DFT results

Task: estimate the DFT-HSE06 result for IrCuZnAl (I-4m2).
Answer: formation energy -0.47 eV per atom

Q: What does DFT-PBEsol give for MgZr2In (Fm-3m)?
A: The formation energy is -0.11 eV per atom.

Task: estimate the DFT-r2SCAN result for NH4NaLi2Lu3Be2F17 (R3).
Answer: formation energy -3.22 eV per atom

Task: estimate the DFT-r2SCAN result for Y2CTe (P63/mmc).
Answer: formation energy -1.09 eV per atom

Task: estimate the DFT-r2SCAN result for Sn₃Ge₇Si₆ (R3m).
Answer: formation energy 0.09 eV per atom

Q: What does DFT-r2SCAN give for SrTeO4 (C2/c)?
A: The formation energy is -1.88 eV per atom.

Task: estimate the MACE-MPA-0 (machine-learned potential) result for Au₅Li (P2/m).
Answer: formation energy -0.24 eV per atom

Task: estimate the DFT-r2SCAN result for InMo₂Ti (F4̄3m).
Answer: formation energy 0.05 eV per atom

Q: What does optB86b-vdW give for Ni₁₃Nd₃B₂ (P6/mmm)?
A: The formation energy is -0.39 eV per atom.

Task: estimate the DFT (LDA) result for MgZnBa₂ (Imm2).
Answer: formation energy -0.05 eV per atom

Task: estimate the DFT-r2SCAN result for CrCu₂Na₂Se₄ (C2/m).
Answer: formation energy -0.77 eV per atom

Task: estimate the DFT-r2SCAN result for IrNi₄V (Cmcm).
Answer: formation energy -0.15 eV per atom